{"compound": "Cu₂Mg₂Sr₂BaP₄", "space_group": "P3̄, trigonal", "method": "HSE06", "unit cell volume (33 atoms) [Å³]": 748.1}
{"compound": "Mg2NbN3", "space_group": "P21/c", "method": "r2SCAN", "unit cell volume (24 atoms) [Å³]": 252.7}
{"compound": "cubic antiperovskite Sr₃SiO", "space_group": "Pm3̄m, cubic", "method": "B3PW91", "unit cell volume (5 atoms) [Å³]": 128.7}
{"compound": "PaLi₂Na₂Se₄", "space_group": "C2/m, monoclinic", "method": "r2SCAN", "unit cell volume (Z = 2) [Å³]": 442.4}
{"compound": "In₂Ni₆N", "space_group": "Fm3̄m, cubic", "method": "vdW-DF3-opt1", "unit cell volume (36 atoms) [Å³]": 424.2, "volume per atom [Å³]": 11.78}
{"compound": "In₄LaCa", "space_group": "Imm2, orthorhombic", "method": "PET-MAD-S 1.6 (machine-learned potential)", "unit cell volume (12 atoms) [Å³]": 327.1, "volume per atom [Å³]": 27.26}
{"compound": "TiSn3S6Se2", "space_group": "C2/m", "method": "rev-vdW-DF2", "unit cell volume [Å³]": 577.8, "number of atoms in the cell": 24}
{"compound": "InScZnSe₄", "space_group": "C2/c, monoclinic", "method": "r²SCAN+rVV10", "unit cell volume [Å³]": 1411, "number of atoms in the cell": 56}
{"compound": "CdGa2Se2", "space_group": "R-3m", "method": "rev-vdW-DF2", "unit cell volume (hexagonal axes) [Å³]": 409.2, "number of formula units Z": 3, "volume per atom [Å³]": 27.28}
{"compound": "RbCoSe2", "space_group": "I-4m2", "method": "OFR2", "unit cell volume [Å³]": 195.3, "number of formula units Z": 2}
{"compound": "Na", "space_group": "Pm-3n", "method": "PBE", "remark": "doubtful", "unit cell volume (8 atoms) [Å³]": 299.5, "volume per atom [Å³]": 37.43}
{"compound": "AuInBa₂As₂", "space_group": "P6̄m2, hexagonal", "method": "r2SCAN", "unit cell volume [Å³]": 178.9, "number of formula units Z": 1}
{"compound": "tetrataenite (FeNi)", "method": "PBEsol", "unit cell volume (2 atoms) [Å³]": 21.57, "volume per atom [Å³]": 10.78}
{"compound": "Co₃YB₂", "space_group": "P6/mmm, hexagonal", "method": "revTPSS", "unit cell volume (Z = 1) [Å³]": 63.36, "volume per atom [Å³]": 10.56}
{"compound": "Ca₄S₃", "space_group": "R3̄m, rhombohedral", "method": "vdW-DF3-opt2", "unit cell volume (hexagonal axes, Z = 3) [Å³]": 531.1}
{"compound": "RuCaSrO₄", "space_group": "I4mm, tetragonal", "method": "MACE-MPA-0 (machine-learned potential)", "unit cell volume (14 atoms) [Å³]": 188.3}
{"compound": "KCdPO4", "space_group": "I-4", "method": "WC", "unit cell volume [Å³]": 250.3, "number of atoms in the cell": 14}
{"compound": "SnSi", "space_group": "Pmma, orthorhombic", "method": "PET-OMAD-S (machine-learned potential)", "unit cell volume [Å³]": 212.7, "number of formula units Z": 4}
{"compound": "ScRu2P2", "space_group": "I4/mmm", "method": "PET-MAD-S 1.6 (machine-learned potential)", "unit cell volume [Å³]": 146.2, "number of formula units Z": 2, "volume per atom [Å³]": 14.62}
{"compound": "hexagonal Ni2In", "space_group": "P63/mmc", "method": "r2SCAN", "unit cell volume (6 atoms) [Å³]": 81.91}
{"compound": "CO₂ (carbon dioxide)", "space_group": "P4₂/mnm, tetragonal", "method": "r²SCAN+D3(BJ)", "remark": "doubtful: two programs disagree under rVV10", "unit cell volume [Å³]": 83.88, "number of formula units Z": 2, "volume per atom [Å³]": 13.98}
{"compound": "FeCo2Ni", "space_group": "P4/mmm", "method": "MEAM (force field)", "unit cell volume [Å³]": 44.88, "number of atoms in the cell": 4}
{"compound": "CoRbF₅", "space_group": "P4/m, tetragonal", "method": "r²SCAN+U", "unit cell volume (Z = 1) [Å³]": 112.5, "volume per atom [Å³]": 16.07}
{"compound": "YAB (YAB)", "space_group": "R32, rhombohedral", "method": "r2SCAN", "unit cell volume (hexagonal axes) [Å³]": 539.4, "number of atoms in the cell": 60}
{"compound": "BaCaSi", "space_group": "Pnma", "method": "r2SCAN", "unit cell volume (12 atoms) [Å³]": 397.0, "volume per atom [Å³]": 33.08}
{"compound": "Al₃Os₃Ge₂", "space_group": "P4/mmm, tetragonal", "method": "r2SCAN", "unit cell volume (Z = 1) [Å³]": 111.8}
{"compound": "Bi₂Ni", "space_group": "Pa3̄, cubic", "method": "r2SCAN", "unit cell volume [Å³]": 279.4, "number of atoms in the cell": 12}
{"compound": "AlGaInSb₃", "space_group": "Cm, monoclinic", "method": "HSE06", "unit cell volume (12 atoms) [Å³]": 371.7}
{"compound": "PdPtTe₄", "space_group": "P2₁/c, monoclinic", "method": "LDA", "unit cell volume [Å³]": 286.1, "number of formula units Z": 2}
{"compound": "Ge₄H₆Cl₁₀Si₄", "space_group": "P1̄, triclinic", "method": "HSE06+D3", "unit cell volume [Å³]": 594.1, "number of formula units Z": 1, "volume per atom [Å³]": 24.75}
{"compound": "CuAu-ordered Ga2AsP", "space_group": "P-4m2", "method": "r2SCAN", "unit cell volume [Å³]": 85.85, "number of atoms in the cell": 4}
{"compound": "Au₂Ho", "space_group": "I4/mmm, tetragonal", "method": "revPBE+D3", "unit cell volume (Z = 2) [Å³]": 119.1, "volume per atom [Å³]": 19.85}